Calculated properties

Q: What does r²SCAN with HSE06 band edges give for the point defect V_O in trigonal yttrium oxysulfide (in the growth that favours it most)?
A: The energy of formation for net charge +2 with the electron chemical potential at the VBM is -4.76 eV, the energy of formation for net charge +1 with the electron chemical potential at the VBM is -2.72 eV, the energy of formation for net charge 0 with the electron chemical potential at the VBM is 0.16 eV, the energy of formation for net charge -1 with the electron chemical potential at the VBM is 4.11 eV, the energy of formation for net charge -2 with the electron chemical potential at the VBM is 8.24 eV and the energy of formation for net charge -3 with the electron chemical potential at the VBM is 12.77 eV.

Q: What does HSE06 give for the (Te_As + H_i) complex in zinc blende gallium arsenide (remark: shallow levels aren't counted)?
A: The highest stable charge state q_max is 2 e and the most negative stable charge state is 0 e.

Task: estimate the r²SCAN result for BaHf(BO3)2 (#167).
Answer: shear modulus 38.0 GPa, modulus of elasticity in tension 101 GPa, Poisson's ratio ν 0.33, theoretical density 5.53 g/cm^3, bulk modulus −V(∂P/∂V) 87.2 GPa and A^U 3.7

Q: What does r²SCAN give for MgGa2SnN4 (#121)?
A: The E_form is -0.53 eV atom⁻¹.

Q: What does r²SCAN give for CeCoC2 (Cc)?
A: The E_form is -0.33 eV atom⁻¹.

Task: estimate the r²SCANh result for CaMgSeS (Amm2) (-3.6% uniaxial strain along [010]).
Answer: calculated minimum direct energy gap 3.735 eV

Task: estimate the LDA result for InGaB2N4 (I-42m).
Answer: E_form -0.51 eV atom⁻¹

Task: estimate the PET-OMat-S (machine-learned potential) result for CaYPd2 (P4/mmm).
Answer: frequency of the lowest Γ-point optical mode (negative values denote imaginary frequencies) 83.22 cm⁻¹

Task: estimate the r²SCAN result for Y2RuB10 (#55).
Answer: d_NN(B–B) 1.66 Å, NN Ru–B separation 2.20 Å and NN Y–B separation 2.90 Å

Q: What does r²SCAN give for TcN (P4/mbm)?
A: The cell volume per atom is 10.9 Å³/atom.

Task: estimate the r²SCAN result for inverse Heusler Fe2CoGa (remark: metallic, and in good metals electrons carry most of the heat).
Answer: bulk modulus divided by modulus of rigidity 2.97, speed of sound (longitudinal) 5.42 km/s, shear wave velocity 2.62 km/s, Debye-averaged speed of sound 2.94 km/s, θ_D 385 K and minimum lattice thermal conductivity 1.1 W/(m·K)

Task: estimate the r²SCAN result for RbMg(CO3)F (#189) (remark: signs depend on the cell's orientation).
Answer: electronic part of the linear electro-optic coefficient r11 0.51 pm/V

Task: estimate the r²SCAN+rVV10 result for SrNiAgZn (R3m).
Answer: cell volume per atom 21.2 Å³/atom

Q: What does r²SCAN give for Pt2B (#194)?
A: The N(E) within ~0.2 eV of E_F is 0.537 states/eV per atom.

Q: What does r²SCAN give for NiRh2Zn3 (#164)?
A: The average Bader volume of Ni is 12.1 Å3, the average Bader volume of Rh is 16.2 Å3 and the average Bader volume of Zn is 10.7 Å3.

Q: What does PBEsol give for HfTi2C2N (#156)?
A: The calculated bandgap is 0.00 eV.

Q: What does HSE06+BSE give for Be6S5O (#157) (-0.8% biaxial strain in the (0001) plane)?
A: The refractive index at 589 nm including excitonic effects is 2.431.

Task: estimate the r²SCAN+rVV10 result for HgN2F2 (C2/m).
Answer: m_h* along b 1.6 m_e and m*_h,a 3.2 m_e

Q: What does r²SCAN give for the neutral point defect V_Ga in ordered Ga0.25Al0.75N (#8) (Ga-rich)?
A: The formation enthalpy is 7.53 eV.

Q: What does HSE06+D3 give for NaAlP2Se3S3 (#1)?
A: The mean nearest-neighbour distance of S is 2.031 Å.

Q: What does r²SCAN+rVV10 give for Fr2NbI2Br4 (#139)?
A: The magnetization M is 0.11 μ_B/atom.

Q: What does r²SCAN+rVV10 give for C10H12Br4CoN2 (P-1)?
A: The calculated bandgap is 1.91 eV.

Q: What does r²SCAN+rVV10 give for C8H12Br2N5ORe (#2)?
A: The E_form is -0.12 eV atom⁻¹.

Q: What does r²SCAN give for the (001) surface of NaRu2O4 (Pnma)?
A: The surface energy is 1.16 J m-2.